r2SCAN+rVV10 predicts that F-43m CdS(110) covered by Fm-3m TiC(100) (remark: this method failed a lab check: work of separation) has an ideal work of separation of 0.633 J/m^2.

DFT-r2SCAN gives Ni2Ge in P-1 a resistivity–mean free path product along the worst axis of 21.5 ×10⁻¹⁶ Ω m².

DFT-r2SCAN gives CuLaSrO4 in I4mm an energy above the hull (EAH) of 0.0 meV atom⁻¹, a cohesive energy of the solid of 5.50 eV atom⁻¹ and a ρ_calc of 6.41 g/cm^3.

SevenNet-0 (machine-learned potential) predicts that SnCuAu2 in Fm-3m has a second-order elastic constant C11 of 73.74 GPa, a second-order elastic constant C12 of 99.49 GPa and a second-order elastic constant C44 of -21.90 GPa.

r2SCAN+rVV10 gives GaSe2 in P-1 a band gap pressure coefficient of 85.9 meV/GPa, a theoretical ∂E_g/∂(ln V) of -1.46 eV, a theoretical derivative of the smallest direct gap with respect to ln V of -1.90 eV and a bulk modulus (K) of 17.0 GPa.

r2SCAN+U gives FeCoLi4O6 in P1 an energy above the hull (EAH) of 17 meV atom⁻¹ and a ρ_calc of 3.99 g/cm^3.

DFT-r2SCAN gives InIr6La12 in Im-3 a theoretical band gap including spin-orbit coupling of 0.00 eV.

DFT-r2SCAN gives Ga5Ag5Sr2 in Pmmm a ΔE_f of -0.28 eV atom⁻¹.

DFT-r2SCAN predicts that K3NaSe2O6 in P-3m1 has an effective mass of electrons in the (001) plane of 1.2 m_0 and an electron mass parallel to the c-axis of 1.3 m_0.

DFT-r2SCAN predicts that Sn4Mn4Nd3 in Immm (remark: metallic, and in good metals electrons carry most of the heat) has a bulk-to-shear modulus ratio of 1.53, a v_l of 4.28 km s⁻¹, a shear wave velocity of 2.53 km s⁻¹, a mean sound velocity v_m of 2.80 km s⁻¹, a Debye characteristic temperature of 290 K and a minimum lattice contribution to the thermal conductivity of 0.63 W/m·K.

r2SCANh gives TlHg2LiS4 in I-42m a theoretical lowest direct bandgap of 1.320 eV.

DFT-r2SCAN predicts that Sr2CdIrO6 in C2/m has an electron density-of-states effective mass of 3.5 m_0, an effective density of states at the conduction band edge at 300 K of 1.7e+20 cm⁻³, a ΔE to next CB (same spin) of 0.06 eV, a valence-band hole effective mass of 2.2 m_0, a density-of-states mass m_d* for holes of 2.0 m_0 and a valence-band effective DOS at 300 K of 7.3e+19 cm⁻³.

r2SCAN+rVV10 predicts that the (100) C4H8CuN4O8 surface in C2/c (H2O3-terminated, with N and O beneath, from the bulk band edges) has a surface IP of 6.75 eV.

DFT-r2SCAN predicts that Mn3Sc3Ge2Si in P-62m has a maximum spin moment within an atomic sphere of 3.44 μB.

DFT-r2SCAN predicts that Sr2GdSbO6 in P21/c has a maximum phonon wavenumber of 729 cm-1, a ⟨ω_ph⟩ of 303 cm-1, a θ_D (from mean phonon frequency) of 581 K, a largest phonon band gap of 71 cm-1, a ZPE of 56.3 meV atom⁻¹ and a c_V(298 K) of 0.369 J g⁻¹ K⁻¹.

DFT-r2SCAN gives Au4Cu9Sr in I4/mcm a ΔE_f of -0.16 eV atom⁻¹.

Meep, on r2SCAN with the gap of HSE06 predicts that Mn2MgO4 in I41/amd has a WGP extinction ratio at 193 nm of 32.4 dB and a wire-grid polarizer transmittance at 193 nm of 22 %.

DFT-r2SCAN predicts that apatite-type V3Ba5O12F (at 300 K) has a 100 × F_cubic/F_harmonic at classical thermal displacements of 16, a percent 4-phonon contribution to τ⁻¹ of heat-carrying phonons of 16 and a Wigner coherence term as a percentage of total κ_L of 30.

r2SCAN+rVV10 gives BeGeSb2 in I-42d an average frequency weighted by the Be partial VDOS of 462 cm-1, an average frequency weighted by the Ge partial VDOS of 183 cm-1 and an average frequency weighted by the Sb partial VDOS of 127 cm-1.

DFT-HSE06 predicts that UNiNaS3 in Cmcm has a theoretical E_gap of 1.54 eV.

DFT-r2SCAN gives InZrIr2 in I4/mmm a plasma frequency ω_p of 5.2 eV, a Fermi-surface rms of the electron group velocity of 0.87 ×10⁶ m/s, a sum of the spin-up and spin-down DOS at the Fermi energy of 0.23 per eV per atom, a λ_e-ph of 0.19, an electron-phonon coupling parameter for transport of 0.21 and a median phonon energy weighted by α_tr²F(ω)/ω of 13 meV.

DFT-r2SCAN gives AlZn4Pd3La2 in P-4m2 a La-5d N(E_F) per eV per La atom of 0.92, a La-4f N(E_F) per eV per La atom of 0.11, a Pd-4d N(E_F) per eV per Pd atom of 0.16, a Zn-3d N(E_F) per eV per Zn atom of 0.009 and an Al-3p N(E_F) per eV per Al atom of 0.66.

DFT-HSE06 gives NbMo2SiC4 in P3m1 (P3m1 order with 10% unlike pairs) a theoretical E_gap of 0.00 eV.

DFT-r2SCAN predicts that YZr2Ti2 in P4/mbm has a V_zz(Y) of 7.67 ×10²¹ V/m², an EFG asymmetry parameter η at the Y site of 0.00, a V_zz(Zr) of -5.97 ×10²¹ V/m², an EFG asymmetry parameter η at the Zr site of 0.01, a modulus of the zirconium nuclear quadrupole coupling e²Qq/h of 25.4 MHz and a highest Zr NQR frequency of 7.63 MHz.